Computed values

[GW (G0W0 from PBE)] ordered Ge0.5Si0.5C (space group No. 115): theoretical minimum direct band gap = 2.583 eV
[HSE] Zr2SnSiO8 (space group Pmmm), on the lattice of Ge2SnSiO8: theoretical minimum direct band gap = 3.658 eV
[PBE0@PBE] HfZrO3Se (space group No. 25): theoretical minimum direct band gap = 2.840 eV
[vdW-DF-cx] antifluorite Li2Se (space group Fm-3m), at 8 GPa: theoretical minimum direct band gap = 4.088 eV